Calculated properties

crystal	space group	system	theory	remark	result
Cu6ScY	P4/mmm	-	GGA-PBEsol	without LO-TO splitting	highest optical phonon frequency at Γ 265 cm-1
Ga2Cu4Ti3	P-62m	-	GGA-PBEsol	-	B0 145 GPa
Ba4OBr6	P63mc	holes	r2SCAN+SOC	The holes are so heavy that they may hop rather than move in bands, which the calculation assumes	S at carrier concentration 1e+18 cm⁻³ and T = 600 K 790 uV/K; S at carrier concentration 1e+19 cm⁻³ and T = 600 K 591 uV/K; S at carrier concentration 1e+20 cm⁻³ and T = 600 K 393 uV/K; S at carrier concentration 1e+21 cm⁻³ and T = 600 K 193 uV/K
RbGe3As3	Pnma	Se_As, direct coordinates 0.12 0.25 0.42, Wyckoff symbol 4c	r2SCAN+rVV10 with HSE06 band edges	-	(+1/-1) defect level above the top of the valence band 0.77 eV; (+1/-1) defect level below the bottom of the conduction band 0.45 eV
Zn5Pt3Sr2	Ibam	-	r²SCAN	-	Fermi-level DOS including spin-orbit effects 0.44 per eV per atom
TiPtO4	Imm2	-	GGA-PBEsol	-	density 8.004 g/cm³; average distance from each atom to its closest neighbor 1.953 Å; lattice constant a 6.443 Å; b 6.481 Å; lattice parameter c 12.20 Å
Zn2AuCu2Ni2	C2/m	-	r²SCAN	-	CIE L* 81; CIE a* -1; CIELAB yellow-blue coordinate b* -1; colour coordinate C* (CIELAB) 1
Ni2GaSe2S	Cc	-	r²SCAN	-	average Bader charge of Ni 0.58 e; average Bader charge of Ga 1.10 e; average Bader charge of Se -0.70 e; average Bader charge of S -0.86 e
TmIn3(100) deposited on SiC(110) [F-43m]	-	-	r2SCAN+rVV10 with HSE06 band edges	this method failed a lab check: a barrier's change between two metals on one substrate; 4f levels left out	Schottky barrier Φn 0.85 eV; Schottky barrier Φp 1.37 eV
Ga4Pd2RhY	R-3m	-	r²SCAN	-	imaginary dielectric function ε2 (interband only) at 0.5 eV 61; imaginary dielectric function ε2 (interband only) at 0.75 eV 62; imaginary dielectric function ε2 (interband only) at 1 eV 28; imaginary dielectric function ε2 (interband only) at 1.25 eV 20; imaginary dielectric function ε2 (interband only) at 1.5 eV 16; imaginary dielectric function ε2 (interband only) at 2 eV 14
PbZn5S5Se	P3m1	-	HSE	-	calculated minimum direct energy gap 2.062 eV; reciprocal of the direction-averaged inverse hole effective mass 0.759 mₑ
KYB4H16	Cmcm	-	r²SCAN	-	energy above the hull (EAH) 6 meV atom⁻¹; atomization energy per atom 3.41 eV per atom; density 1.24 g/cm³
IrAgTeO6	P-31c	-	r²SCAN	-	u_rms of Ag along c at 298 K 0.106 Å; Ag RMS displacement ⊥ c at 298 K 0.096 Å; u_rms of Ir along c at 298 K 0.089 Å; Ir RMS displacement ⊥ c at 298 K 0.071 Å; u_rms of Te along c at 298 K 0.099 Å; Te RMS displacement ⊥ c at 298 K 0.070 Å
Bi2TeSe2	Immm	-	r2SCAN+rVV10	-	ratio of bulk modulus to shear modulus 1.72; longitudinal elastic wave velocity (vl) 2.70 km/s; shear wave velocity 1.54 km/s; average sound velocity 1.71 km/s; Debye characteristic temperature 158 K; κL,min 0.31 W/mK
Ti3CSbN	P-3m1	-	r²SCAN	-	V/N 13.0 A^3/atom
Ru7Ca2O18	P-1	-	r²SCAN	-	V/N 11.5 A^3/atom
Zn4ScBa	P6/mmm	-	r²SCAN	-	imaginary dielectric function ε2 (interband only) at 0.5 eV 38; imaginary dielectric function ε2 (interband only) at 0.75 eV 46; imaginary dielectric function ε2 (interband only) at 1 eV 33; imaginary dielectric function ε2 (interband only) at 1.25 eV 21; imaginary dielectric function ε2 (interband only) at 1.5 eV 17; imaginary dielectric function ε2 (interband only) at 2 eV 13
Y2BaSi2O7F2	P-1	Va_O, 2i position, fractional coordinates 0.29, 0.55, 0.64	r2SCAN with HSE06 band edges	further charges may be stable	emission FWHM at 300 K for electron capture in charge state +1 0.80 eV
BaW2O12P2	P2_1/c	-	r²SCAN	-	density of states effective mass for electrons 12 mₑ; effective density of states for electrons at T = 300 K 1e+21 cm^-3; energy separation between the two lowest conduction bands 0.00 eV; hole effective mass mh* 15 mₑ; hole density-of-states effective mass 17 mₑ; effective density of states at the valence band edge at 300 K 1.7e+21 cm^-3
Cd2TeSe	I-42d	-	r2SCAN and r2SCAN+rVV10	signs depend on the cell's orientation	electronic term of the EO tensor element r63 4.09 pm/V; electronic term of the EO tensor element r41 4.06 pm/V
wurtzite-derived Mg2SbN3	-	Sb_Mg	HSE	further charges may be stable	(+3/+2) defect level above the top of the valence band 1.49 eV; (+3/+2) defect level below the bottom of the conduction band 1.21 eV; (+2/+1) defect level above the top of the valence band 1.53 eV; (+2/+1) defect level below the bottom of the conduction band 1.17 eV; (+1/0) defect level above the top of the valence band 2.66 eV; donor ionization energy (+1/0) 0.04 eV
YCuSe2	P2/m	-	BLYP	-	heat of formation -1.29 eV per atom
AlGaP2	C2/m	-	r²SCAN	-	heat of formation -0.41 eV per atom
rock-salt DySb	-	-	r2SCAN+rVV10	-	rigidity modulus 42.7 GPa; Young's modulus of elasticity 106 GPa; Poisson's ratio 0.24; density 8.09 g/cm³; bulk modulus B 67.7 GPa; elastic anisotropy (universal index) 1.2